orthorhombic SnTi3O (space group Cmcm) / r²SCAN+rVV10 / unit-cell volume (20 atoms) 294.0 Å³
hexagonal Co3N / PBE / volume of the conventional unit cell 77.79 Å³ / number of formula units Z 2 / volume per atom 9.724 Å³
monoclinic Cu3IrAg4 (space group C2/m) / r2SCAN / unit cell volume (16 atoms) 237.6 Å³
tetragonal Sn4PbSeTe4 (space group I4/mmm) / PBEsol / unit cell volume (Z = 2) 610.8 Å³
hexagonal MoTe2 / r²SCAN+rVV10+SOC / conventional cell volume (6 atoms) 154.1 Å³
monoclinic wolframite-type WCuO4 / r2SCAN / conventional cell volume (12 atoms) 130.3 Å³
tetragonal InCuSiS4 (space group I-4) / HSE06 / unit cell volume (Z = 2) 310.1 Å³ / volume per atom 22.15 Å³
tetragonal W2CaBaO8 (space group I-4) / PET-OMAD-S (machine-learned potential) / conventional cell volume 352.8 Å³ / number of formula units Z 2 / volume per atom 14.70 Å³
Hf2Au (space group I4/mmm) / PBE+rVV10L / unit-cell volume 121.9 Å³ / number of atoms in the cell 6
CdHgSeTe (space group R3m) / PET-MAD-S 1.6 (machine-learned potential) / unit cell volume (hexagonal axes) 387.4 Å³ / number of atoms in the cell 12
rhombohedral In2Lu2S (space group R-3m) / r2SCAN / volume of the unit cell (hexagonal axes, 15 atoms) 367.9 Å³
AgCu (space group R-3m) / r²SCAN+SOC / unit-cell volume (hexagonal axes, Z = 3) 87.15 Å³
LiPtF6 (space group P-31c) / r2SCAN / cell volume V (16 atoms) 190.1 Å³ / volume per atom 11.88 Å³
tetragonal MoAlSCl4 (space group P4/n) / r²SCAN+U+rVV10 / unit cell volume 311.5 Å³ / number of atoms in the cell 14 / volume per atom 22.25 Å³
AlZrCSi (space group P4/mmm) / r2SCAN / volume of the unit cell (4 atoms) 63.30 Å³
tetragonal Sn4Cu3RhLa2 (space group P-4m2) / r2SCAN / unit cell volume 216.3 Å³ / number of formula units Z 1 / volume per atom 21.63 Å³